Calculated properties

V₂P₄S₁₃ [P1̄]; r2SCAN+rVV10; elastic shear modulus 10.0 GPa; Young's modulus of elasticity 25.2 GPa; negative ratio of transverse to axial strain 0.27; volumetric mass density 2.41 g/cm³; bulk modulus 15.2 GPa; universal anisotropy index (5G_V/GR + KV/KR − 6) 7.3
ScSnSe3 [Cmc21], holes; r2SCAN + SOC (remark: The undoped crystal's own electrons and holes change the coefficient by 10 μV/K or more up to 10²¹ per cm³ at 300 K, up to 10²¹ at 600 K and up to 10²¹ at 900 K, and the second set's often at heavier doping and lower temperature too. Those values, of which some even have their sign reversed, hang on the overlap, and on giving electrons and holes the same relaxation time. r2SCAN can close a real gap. HSE06 gives these bands no gap); Seebeck coefficient α for a doping density of 1e+18/cm³ at 900 K 1 uV/K; Seebeck coefficient α for a doping density of 1e+19/cm³ at 900 K 1 uV/K; Seebeck coefficient α for a doping density of 1e+20/cm³ at 900 K 1 uV/K; Seebeck coefficient α for a doping density of 1e+21/cm³ at 900 K -5 uV/K